First-principles data

Formula & Space group & System & Functional & Remark & Result \\
\hline
orthorhombic Sn₂AuPt & Pmmn & - & r²SCAN & - & Pt 5d contribution to N(EF) in states per eV per Pt atom 0.19; Au 5d contribution to N(EF) in states per eV per Au atom 0.070; Sn 5s contribution to N(EF) in states per eV per Sn atom 0.069; Sn 5p contribution to N(EF) in states per eV per Sn atom 0.44 \\
Tl3CeBi3S8 & R-3m & - & HSE06 & - & calculated smallest direct gap 1.13 eV; calculated fundamental gap including spin–orbit effects 0.77 eV; calculated Eg^dir (with SOC) 0.77 eV \\
orthorhombic Ag₄Y₃Ge₂Si₂ & Immm & - & r²SCAN & - & ρλ along the worst axis 68.3 ×10⁻¹⁶ Ω m² \\
hexagonal Ga₂Mn₃Dy₃Si & P6̄2m & - & r²SCAN & - & absolute value of eQV_zz/h at the gallium nucleus 12.3 MHz; highest pure quadrupole resonance frequency of gallium 6.87 MHz; Vzz(Si) -0.81 ×10²¹ V/m²; asymmetry parameter of the electric field gradient at Si 0.34 \\
monoclinic Au₆PdTi₂ & C2/m & - & r²SCAN & - & Vzz(Ti) 1.08 ×10²¹ V/m²; asymmetry parameter of the electric field gradient at Ti 0.87; absolute value of eQV_zz/h at the titanium nucleus 6.45 MHz; highest pure quadrupole resonance frequency of titanium 1.27 MHz; Vzz(Pd) -6.73 ×10²¹ V/m²; asymmetry parameter of the electric field gradient at Pd 0.21 \\
monoclinic ZnCd₄SeTe₄ & Cm & - & MS-PBEl & - & me* 0.08 m₀ \\
Mg & Im-3m & - & r²SCAN & - & mean Mg on-site force constant 50 N/m \\
tetragonal Cs₃Te₂₂ & I4/m & - & r²SCAN+rVV10 & - & nearest-neighbour spacing d(Te–Te) 2.79 Å; distance between the nearest cesium and tellurium atoms 3.86 Å \\
rhombohedral Zn₃HgS₃Te & R3m & in the PbZn₃S₃Te lattice & LDA & - & near-Fermi-level density of states (DOS, window half-width ≈ 0.2 eV) 0.204 states/eV per atom \\
trigonal CdSrSbH & P3m1 & - & LDA & - & me* 0.24 m₀ \\
CaAg4ZnGa2 & R-3m & - & r²SCAN & - & lightness (L*) 86; CIELAB a* 3; CIELAB b* 7; chroma (C*ab) 7 \\
Ba4Au3Ga & Pmm2 & - & r²SCAN & - & ρλ along the worst axis 85.6 ×10⁻¹⁶ Ω m² \\
orthorhombic Sr₅Sb₂O₂ & Ima2 & - & r²SCAN with spin–orbit coupling & - & VB spin splitting 11 meV; α (VB spin splitting) 0.45 eV Å; spin-splitting energy ΔE (CB) 0.00 meV \\
hexagonal PtMg₃La₃Ge₂ & P6̄2m & - & r²SCAN & - & density 6.28 g/cm³; energy relative to competing phases -54 meV/atom; density of states at the Fermi energy 0.59 per eV per atom \\
cubic BeRh₂Si & Fm3̄m & - & r²SCAN & - & volume per atom 12 A^3/atom \\
triclinic C₈H₁₄N₄O₄ & P1̄ & - & r²SCAN+rVV10 shifted to the HSE06 gap & - & long-wavelength limit of the optical refractive index n∞ 1.70; high-frequency dielectric constant 2.88; n at 589 nm 1.74; long-wavelength refractive-index anisotropy 0.368; birefringence value (Δn) at λ = 589 nm 0.437; Vd 20 \\
orthorhombic Sn₇GeO₁₆ & Immm & - & r²SCAN & - & C44 95.5 GPa; C55 109 GPa; C66 41.3 GPa \\
a-HfO₂ & - & holes trapped by the film itself, arithmetic mean over sites & HSE06 & this method failed its lab check; a learned potential made the glass & U_eff (q = +1) -0.78 eV \\
orthorhombic RuCo & Pmma & - & r²SCAN & metallic, and in good metals electrons carry most of the heat & B/G ratio 1.90; speed of longitudinal sound waves 6.22 km/s; shear-wave speed cs 3.46 km/s; average speed of sound 3.85 km/s; Debye characteristic temperature 499 K; minimum lattice thermal conductivity 1.4 W/(m K) \\
Sr4Sn3O10 & I4/mmm & - & r²SCAN & - & Froehlich coupling parameter of the electron polaron 2.22; Eb (electron polaron) 117 meV; polaron-renormalized electron effective mass 0.51 m₀; hole Fröhlich parameter αh 4.97; polaronic binding energy of a hole 272 meV; averaged LO-phonon energy ELO 51 meV \\
4H-SiC with a B₀.₉P₀.₁O₁.₆ overlayer & - & - & r²SCAN & a learned potential made the glass & dielectric layer mass density 1.589 g/cm³; ε_inf (insulator) 1.922 \\
MgHg3Te4 & P-43m & electrons & HSE06 with spin–orbit coupling & - & largest ratio of power factor to scattering time at 300 K 0.82 ×10¹⁰ W/(m K² s); largest ratio of power factor to scattering time at 600 K 2.3 ×10¹⁰ W/(m K² s); largest ratio of power factor to scattering time at 900 K 4.3 ×10¹⁰ W/(m K² s) \\
monoclinic ZnNa₄TeO₆ & C2 & - & r²SCAN shifted to the HSE06 gap & - & refractive index along c* at a wavelength of 589 nm 1.74; refractive index along the b axis at 589 nm 1.78; refractive index n along [100] at λ = 589 nm 1.78 \\
orthorhombic TlLiNa₂Cl₄ & Cmcm & - & r²SCAN+rVV10 & - & distance between the nearest lithium and chlorine atoms 2.29 Å; distance between the nearest sodium and chlorine atoms 2.72 Å; distance between the nearest thallium and chlorine atoms 3.22 Å \\